Calculated properties

Task: estimate the DFT (PBE) result for AlB3N4 (R3m, no. 160).
Answer: cell volume (hexagonal axes, Z = 3) 170.2 Å³ and volume per atom 7.091 Å³

Q: What does PET-OMAD-S (machine-learned potential) give for AlMo5Si4 (P4/mmm, no. 123)?
A: The cell volume V is 139.8 Å³ and the number of formula units Z is 1.

Q: What does DFT (r2SCAN) give for Rh2Zn3 (P4/m, no. 83)?
A: The volume of the conventional unit cell (Z = 2) is 134.6 Å³.

Task: estimate the DFT (r2SCAN) result for Si2Sn3 (R-3m, no. 166).
Answer: conventional cell volume (hexagonal axes) 862.0 Å³ and number of formula units Z 6

Task: estimate the PET-OMat-S (machine-learned potential) result for CdHgPb6Se2Te6 (Imm2, no. 44).
Answer: volume of the unit cell 1114 Å³ and number of atoms in the cell 32

Task: estimate the r2SCAN+rVV10 result for Ca2CdSb2 (Cmc21).
Answer: unit cell volume (20 atoms) 585.6 Å³ and volume per atom 29.28 Å³

Task: estimate the DFT (r2SCAN) result for ThIrSi (I41md).
Answer: unit cell volume (Z = 4) 251.8 Å³ and volume per atom 20.98 Å³

Q: What does DFT (r2SCAN) give for As2KMn2Rb (P4mm, no. 99)?
A: The unit cell volume is 155.6 Å³, the number of formula units Z is 1 and the volume per atom is 25.93 Å³.

Task: estimate the r2SCAN+rVV10 result for GeN2PTi4 (P-6m2, no. 187).
Answer: volume of the unit cell 99.52 Å³, number of formula units Z 1 and volume per atom 12.44 Å³

Q: What does RPBE give for ZrSn3S8 (R-3m)?
A: The conventional cell volume (hexagonal axes, 36 atoms) is 916.7 Å³ and the volume per atom is 25.46 Å³.

Task: estimate the optB86b-vdW result for AsCNb2 MAX phase.
Answer: volume of the conventional unit cell (8 atoms) 114.2 Å³

Task: estimate the hybrid DFT (HSE06) result for La3Pd4Si4 (Immm, no. 71).
Answer: cell volume V (Z = 2) 448.4 Å³

Q: What does DFT (PBEsol) give for Ge6Se5Te (C2/m)?
A: The unit cell volume is 531.5 Å³, the number of formula units Z is 2 and the volume per atom is 22.15 Å³.

Q: What does PET-MAD-S 1.6 (machine-learned potential) give for α-N2SZr2?
A: The volume of the unit cell is 72.83 Å³ and the number of formula units Z is 1.

Q: What does DFT (r2SCAN) give for Rh2RuSc4Sn (R-3m, no. 166)?
A: The conventional cell volume (hexagonal axes) is 430.3 Å³ and the number of atoms in the cell is 24.

Q: What does HISS give for Cu4Zn3 (Immm, no. 71)?
A: The unit cell volume is 178.8 Å³ and the number of formula units Z is 2.

Task: estimate the DFT (r2SCAN) result for Ca2Sn (P4/nmm).
Answer: conventional cell volume 200.0 Å³ and number of atoms in the cell 6

Task: estimate the r2SCAN+D3(BJ) result for H2Hg2O3 (P-3m1, no. 164).
Answer: conventional cell volume 83.21 Å³ and number of atoms in the cell 7

Task: estimate the DFT (PBEsol) result for fluorite-type platinum dialuminide (Fm-3m, no. 225).
Answer: unit cell volume 205.0 Å³ and number of atoms in the cell 12

Q: What does DFT (r2SCAN) give for RhSmSn (P-62m, no. 189)?
A: The unit cell volume is 194.9 Å³, the number of formula units Z is 3 and the volume per atom is 21.66 Å³.

Task: estimate the DFT (r2SCAN) result for CrSi2-type tantalum digermanide.
Answer: volume of the unit cell (9 atoms) 144.9 Å³

Task: estimate the DFT (PBE) result for CCu3Hg (Pm-3m, no. 221).
Answer: cell volume 64.42 Å³ and number of atoms in the cell 5

Task: estimate the r2SCAN+rVV10 result for Ag8Cd3CuS4Se12Sn4 (Cm, no. 8).
Answer: unit cell volume (Z = 2) 1660 Å³

Task: estimate the r2SCAN+U result for CaCrP2O7 (P-1).
Answer: unit cell volume 262.0 Å³ and number of atoms in the cell 22

Task: estimate the vdW-DF result for AsBK3P (Cc, no. 9).
Answer: conventional cell volume (Z = 4) 753.5 Å³ and volume per atom 31.39 Å³

Q: What does SevenNet-0 (machine-learned potential) give for caesium hexafluorogermanate (Cs2GeF6) (Fm-3m, no. 225)?
A: The unit cell volume is 778.4 Å³ and the number of formula units Z is 4.

Q: What does PET-OMat-S (machine-learned potential) give for caesium hexafluoronickelate(IV) (Cs2NiF6) (Fm-3m, no. 225)?
A: The volume of the unit cell is 742.2 Å³, the number of formula units Z is 4 and the volume per atom is 20.62 Å³.

Task: estimate the DFT (r2SCAN) result for BaB4O7 (Pnma).
Answer: unit cell volume (48 atoms) 426.7 Å³ and volume per atom 8.890 Å³

Q: What does SevenNet-0 (machine-learned potential) give for As2CaCu2Sr (P-3m1, no. 164)?
A: The unit cell volume is 128.7 Å³ and the number of formula units Z is 1.

Q: What does DFT (r2SCAN) give for CrCsS7Sb2 (C2, no. 5)?
A: The volume of the unit cell (22 atoms) is 671.0 Å³.

Task: estimate the DFT (r2SCAN) result for Br5K2P (C2, no. 5).
Answer: unit-cell volume 645.5 Å³ and number of atoms in the cell 16

Task: estimate the PET-OMat-S (machine-learned potential) result for Pb3S4Sr (Cmmm, no. 65).
Answer: cell volume (16 atoms) 437.8 Å³